DFT results

| Formula | Functional | Remark | p-SBH [eV] |
|---|---|---|---|
| interface between Pt3Pb and a-Al2O3 | r2SCAN with HSE06 band edges | a learned potential made the glass; doubtful | 3.655 |